[r2SCAN] Ca3Cu2 in R-3: unit cell volume (hexagonal axes, Z = 9) = 1213 Å³
[HSE06+D3] Ga(NH3)F3 in Aem2: unit cell volume (Z = 4) = 287.7 Å³
[optB86b-vdW] SeO2 in P42/mbc: cell volume (24 atoms) = 353.3 Å³, volume per atom = 14.72 Å³
[r2SCAN] Cu2RhO2F in P21/m: unit cell volume (Z = 2) = 147.2 Å³, volume per atom = 12.27 Å³
[r2SCAN] Nb2AlSb3 in P-4m2: volume of the unit cell = 122.9 Å³, number of atoms in the cell = 6
[PBEsol] B3NPAs in P3m1: conventional cell volume = 62.40 Å³, number of formula units Z = 1
[PET-OMat-S (machine-learned potential)] Ga3B4As7 in R3m: unit cell volume (hexagonal axes, 42 atoms) = 751.9 Å³, volume per atom = 17.90 Å³
[PET-OMAD-S (machine-learned potential)] CuZr in Cm: volume of the conventional unit cell (Z = 8) = 269.9 Å³, volume per atom = 16.87 Å³
[PBEsol] wurtzite indium phosphide: cell volume (4 atoms) = 101.5 Å³, volume per atom = 25.39 Å³
[PBE] rock-salt ZrN in Fm-3m: unit cell volume (Z = 4) = 96.32 Å³
[r2SCAN] AgTaF6 in R-3m: conventional cell volume (hexagonal axes) = 334.1 Å³, number of atoms in the cell = 24
[PBE+D3(BJ)] NbSSe in P-6m2: volume of the unit cell (Z = 2) = 115.6 Å³
[MACE-MPA-0 (machine-learned potential)] La3Pb4 in Immm: volume of the conventional unit cell (14 atoms) = 479.6 Å³, volume per atom = 34.26 Å³
[PET-MAD-S 1.6 (machine-learned potential)] rock-salt SnTe in Fm-3m: volume of the unit cell (Z = 4) = 260.7 Å³
[r2SCAN] ZnGeAsP in I212121: volume of the conventional unit cell (16 atoms) = 338.6 Å³
[PBEsol] BaCoIrO6 in P312: volume of the conventional unit cell (9 atoms) = 124.0 Å³
[r²SCAN+U] SrZnNiO3 in Cmcm: volume of the unit cell = 296.2 Å³, number of formula units Z = 4
[PBE] SnZn4O5 in I-4: cell volume = 275.7 Å³, number of atoms in the cell = 20
[SevenNet-l3i5 (machine-learned potential)] ZnTe in P6422: cell volume V = 159.9 Å³, number of atoms in the cell = 6, volume per atom = 26.65 Å³
[r2SCAN] AgCd2GaS4 in I-42m: cell volume V = 375.7 Å³, number of formula units Z = 2
[PBEsol] AuSbSe2 in R-3m: cell volume (hexagonal axes) = 359.7 Å³, number of formula units Z = 3
[GFN1-xTB (tight binding)] wurtzite AlAs in P63mc: unit cell volume = 86.73 Å³, number of atoms in the cell = 4
[PET-OMat-S (machine-learned potential)] Li3PSSe3 in Cm: cell volume = 359.9 Å³, number of atoms in the cell = 16
[r2SCAN] Sc6SbSe3 in P21/m: volume of the conventional unit cell (Z = 2) = 447.4 Å³
[rSCAN] LiIrAl2 in Fm-3m: volume of the conventional unit cell = 215.7 Å³, number of formula units Z = 4, volume per atom = 13.48 Å³
[r²SCAN+D3(BJ)] Sb4S3Se3 in P2/m: unit-cell volume = 261.4 Å³, number of formula units Z = 1
[r2SCAN] TaNb2 in P4/mmm: cell volume (Z = 2) = 108.2 Å³
[PBEsol] FePdP in P4/nmm: volume of the conventional unit cell (Z = 2) = 74.15 Å³
[r2SCAN] Ba2HfOS3 in Immm: unit cell volume = 337.7 Å³, number of formula units Z = 2, volume per atom = 24.12 Å³
[PBE] D8m Cr5Si3: cell volume = 376.6 Å³, number of atoms in the cell = 32
[HSE06] ZnBeSi2N4 in Pmc21: unit cell volume (16 atoms) = 148.3 Å³
[r2SCAN] La2Ni3 in Cmce: volume of the unit cell = 379.0 Å³, number of atoms in the cell = 20